We ran r2SCAN+rVV10 on amorphous Ge0.84Al0.16O1.92 (remark: a learned potential made the glass) and found that its harmonic phonon specific heat at 100 K is 0.227 J/g·K, its harmonic phonon specific heat at 150 K is 0.330 J/g·K, its harmonic phonon specific heat at 200 K is 0.411 J/g·K, its harmonic phonon specific heat at 250 K is 0.476 J/g·K, its harmonic phonon specific heat at 300 K is 0.528 J/g·K and its harmonic phonon specific heat at 400 K is 0.601 J/g·K.